Measurements on unstrained HgSe (F-43m) find a band gap of 0.0 eV (zero-gap material). When HgSe [Pnma] ((100) plane strained biaxially by -0.75%) is calculated with r2SCANh, the calculated Eg (direct) is 0.876 eV.
We ran r²SCAN on Cu3AsSe2S2 [C2] (at T = 300 K) and found that its third- to second-order force ratio F3/F2 in percent at classical thermal displacements is 25, its percentage contribution of four-phonon processes to the scattering of heat-carrying phonons is 11 and its 100 × κC/(κP + κC) is 3.
We ran r²SCAN on the Ga4Pt2ScY (100) surface [Amm2] (terminated by a half layer of YPt, with Ga beneath) and found that its outward displacement of the outermost Y atoms relative to the slab centre is -0.34 Å and its outward displacement of the outermost Pt atoms relative to the slab centre is -0.73 Å.
We ran r2SCANh on ordered Mo0.75W0.25TeSe [Pm] and found that its calculated energy band gap is 1.42 eV.
We ran HISS on TlLi3 [Fm-3m] (remark: without LO-TO splitting) and found that its ω_max(Γ) is 345 1/cm.
When SnRhCoTi [F-43m] is calculated with r²SCAN, the average Ti Bader charge is 1.42 e, the average Co Bader charge is -0.29 e, the average Rh Bader charge is -1.30 e and the average Sn Bader charge is 0.17 e.
When orthorhombic FeSi2 (at T = 600 K) is calculated with r²SCAN, the 50% thermal conductivity accumulation frequency at 100 nm grain size is 163 1/cm and the 90% thermal conductivity accumulation frequency at 100 nm grain size is 328 1/cm.
We ran r2SCAN+rVV10 on Na2Mg(SO3)2·2H2O [P-1] (remark: without LO-TO splitting) and found that its ω_max(Γ) is 3296 1/cm.
We ran r2SCAN+rVV10 on Bi3Y8AsTe4 [R-3m] and found that its Im ε_inter at ħω = 0.5 eV is 12, its Im ε_inter at ħω = 0.75 eV is 7.6, its Im ε_inter at ħω = 1 eV is 3.8, its Im ε_inter at ħω = 1.25 eV is 2.7, its Im ε_inter at ħω = 1.5 eV is 3.6 and its Im ε_inter at ħω = 2 eV is 5.5.
We ran r²SCAN on B6As [R-3m] and found that its hole Fröhlich coupling constant is 0.079 and its electron polaron coupling constant α is 0.063.
When Rh2SrGeSi [P4/nmm] is calculated with r²SCAN, the formation enthalpy is -0.83 eV per atom.
We ran r2SCAN+rVV10 with HSE06 band edges on an yttrium-for-cadmium substitution (YCd) in CdSe [P6_3mc] (Wyckoff position 2a at (0, 0, 0), chemical potentials most favourable to the defect) and found that its defect formation energy E^f for a mid-gap Fermi level is 0.28 eV.
We ran r2SCAN with HSE06 band edges on interstitial hydrogen (H_i) in SrSF [Cmce] and found that its 300 K emission peak width (FWHM) for capture of a CBM electron by the 0 charge state is 0.42 eV.
We ran r2SCAN+rVV10 with HSE06 band edges on the Ag(100)/Cu2SiS3(010) contact (remark: this method failed a lab check: a barrier's change between two metals on one substrate) and found that its n-type Schottky barrier is 1.58 eV and its p-type Schottky barrier is 0.930 eV.
We ran r²SCAN on SnSr2O4 [Pbam] (at T = 600 K) and found that its 50% thermal conductivity accumulation frequency at 100 nm grain size is 83 1/cm and its 90% thermal conductivity accumulation frequency at 100 nm grain size is 219 1/cm.
We ran r²SCAN on Ga2InYN4 [I-4] and found that its formation enthalpy is -0.70 eV per atom.
We ran PBEsol0+SOC on ZnPbSeTe [P3m1] (fixed CdZnSeTe cell) and found that its calculated Eg (direct) is 1.461 eV.
We ran r²SCAN on Ba4SrO4 [R-3m] and found that its smallest eigenvalue of the plasma frequency tensor is 1.33 eV, its middle principal plasma frequency normalised by the highest is 1, its solar absorptivity of a planar surface is 70 %, its visible light transmission (VLT) at 200 nm film thickness is 11 %, its localised surface plasmon Q factor (−ε1/ε2) for 555 nm light is 0.00 and its optical reflectance for 555 nm light is 7 %.
When HfAl12 [Fm-3m] is calculated with r²SCAN, the mean atomic volume is 24.3 Å³ per atom.
When BiLiCs2Cl6 [Fm-3m] is calculated with HSE (remark: without LO-TO splitting), the ω_max(Γ) is 269 1/cm.
We ran r2SCAN+SOC on cubic double perovskite InKCs2Cl6 (remark: doubtful: it includes the strain energy of another functional's geometry) and found that its formation enthalpy is -1.99 eV per atom.
We ran r²SCAN on AlGa2ScS6 [C2/c] and found that its me* at 7° from [101] is 0.70 m₀, its me* at 27° from [10−1] is 1.4 m₀ and its me* along b is 2.2 m₀.
We ran r2SCAN shifted to the HSE06 gap on Ag2SrSiSe2S2 [C2] and found that its calculated absorption edge offset above Eg is 1.39 eV, its direct optical absorption onset E_onset at 10 μm⁻¹ is 3.33 eV, its direct absorption coefficient at 589 nm is 0.14 per μm and its ideal solar cell efficiency for a 0.5 μm thick absorber with direct absorption only is 6.0 %.
We ran r²SCAN on AlMgBO4 [Pnma] and found that its EFG tensor eigenvalue Vzz for Mg is 1.09 ×10²¹ V/m², its EFG asymmetry parameter η at the Mg site is 0.40, its magnitude of the Mg quadrupole coupling constant is 5.26 MHz, its Mg NQR frequency ν_NQR (highest line) is 1.53 MHz, its EFG tensor eigenvalue Vzz for Al is 2.19 ×10²¹ V/m² and its EFG asymmetry parameter η at the Al site is 0.70.
We ran r2SCAN+D3(BJ) on C4N5Se3 [P-1] ((001) plane strained biaxially by -1%) and found that its unit-cell edge length a is 4.231 Å, its unit cell dimension b is 8.496 Å, its lattice parameter c is 10.19 Å, its density ρ is 3.415 g/cm³, its nearest-neighbor distance averaged over all atoms is 1.475 Å and its smallest first-neighbour distance of carbon is 1.317 Å.
When MgInSn2 [Cmcm] is calculated with r²SCAN, the density of states at the Fermi level with spin-orbit coupling is 0.42 per eV per atom.
When ordered Sr0.25Ca0.75Ag [Pmm2] is calculated with r²SCAN, the compression modulus is 36 GPa.
When amorphous Si62Li21Al17 oxide is calculated with r2SCAN+rVV10 (remark: a learned potential made the glass), the density ρ is 2.334 g/cm³, the Young modulus is 65.049 GPa, the mean cation coordination number is 3.966, the average bond length d_avg is 1.727 Å and the formation energy relative to the pure elements is -2.948 eV per atom.
We ran r²SCAN on Hf4H [P3m1] and found that its net magnetic moment μ is 0.08 μ_B/atom.
When Rh3Sc [P6_3/mmc] is calculated with r²SCAN, the Im ε_inter at ħω = 0.5 eV is 79, the Im ε_inter at ħω = 0.75 eV is 59, the Im ε_inter at ħω = 1 eV is 50, the Im ε_inter at ħω = 1.25 eV is 45, the Im ε_inter at ħω = 1.5 eV is 35 and the Im ε_inter at ħω = 2 eV is 27.
When a cobalt-for-tin substitution (CoSn) in LiNbO3-type SnZnO3 [R3c] (substitution level 1/8) is calculated with r²SCAN, the total spin moment per cell is 5 μB and the largest local magnetic moment (spin contribution) is 3.178 μB.
We ran HSE06 + spin-orbit coupling on free carriers (electrons) in PtAgF5 [C2/c] and found that its Seebeck coefficient at 900 K and a carrier concentration of 1e+18 cm⁻³ is -791 uV/K, its Seebeck coefficient at 900 K and a carrier concentration of 1e+19 cm⁻³ is -593 uV/K, its Seebeck coefficient at 900 K and a carrier concentration of 1e+20 cm⁻³ is -394 uV/K and its Seebeck coefficient at 900 K and a carrier concentration of 1e+21 cm⁻³ is -191 uV/K.